DFT results

r2SCAN run on double perovskite Sr₂YSbO₆ finished: vibrational entropy at 50 K = 16 J/(mol K), vibrational entropy at 100 K = 61 J/(mol K), vibrational entropy at 200 K = 152 J/(mol K), vibrational entropy at 298 K = 226 J/(mol K), vibrational entropy at 600 K = 380 J/(mol K), vibrational entropy at 1000 K = 503 J/(mol K)
r2SCAN+rVV10 run on La₆PtAs₂Se₃ [No. 12] finished: E_hull = 41 meV per atom, cohesive energy = 5.76 eV per atom, N(EF) = 0.55 per eV per atom, band value of the electronic specific heat coefficient = 15.5 mJ/(mol K²), calculated density = 6.85 g/cm^3, formation energy E_f calculated with spin–orbit coupling (SOC) = -1.950 eV per atom
PBEsol+DMFT run on Ru₃NiCu₃ [No. 42] finished: Sommerfeld coefficient γ = 24.332 mJ/(mol K²)
r2SCAN run on Zr₄RhC₂ [No. 63] finished: E_hull = 56 meV per atom, cohesive energy = 7.03 eV per atom, N(EF) = 0.39 per eV per atom, band value of the electronic specific heat coefficient = 6.44 mJ/(mol K²), calculated density = 7.19 g/cm^3
r2SCAN run on TiNi₄Ge [No. 12] finished: E_hull = 95 meV per atom, cohesive energy = 4.87 eV per atom, N(EF) = 0.56 per eV per atom, band value of the electronic specific heat coefficient = 7.92 mJ/(mol K²), calculated density = 8.44 g/cm^3
PBEsol+DMFT run on Co₈In(001) surface [No. 139], slab thickness = 5.3 Å finished: Sommerfeld coefficient γ = 322.56 mJ/(mol K²)
PBEsol+DMFT run on Co4Rh5Zn [P4/mmm], -1% uniaxial strain along [100] finished: Sommerfeld coefficient γ = 88.90 mJ/(mol K²)
r2SCAN, harmonic, at constant volume run on BaMgO2 [P3121] finished: molar heat capacity at constant volume at 298 K (harmonic, r²SCAN) = 82.0 J/(mol K)
PBEsol+DMFT run on Ti₂W₂N₃ [No. 139] finished: Sommerfeld coefficient γ = 6.125 mJ/(mol K²)
r2SCAN run on glassy W₇₄Al₅N₂₁ (at.%) (remark: a learned potential made the glass) finished: S_vib at T = 300 K = 3.72 k_B per atom, zero-point energy = 43.2 meV per atom
r2SCAN run on Pt₃Au₂Ga₈ [No. 65] finished: E_hull = 105 meV per atom, cohesive energy = 3.98 eV per atom, N(EF) = 0.30 per eV per atom, band value of the electronic specific heat coefficient = 9.2 mJ/(mol K²), calculated density = 11.28 g/cm^3, formation energy E_f calculated with spin–orbit coupling (SOC) = -0.394 eV per atom
r2SCAN run on ZrFeCoSi₂ [No. 119] finished: E_hull = 27 meV per atom, cohesive energy = 5.51 eV per atom, N(EF) = 0.50 per eV per atom, band value of the electronic specific heat coefficient = 5.85 mJ/(mol K²), calculated density = 6.49 g/cm^3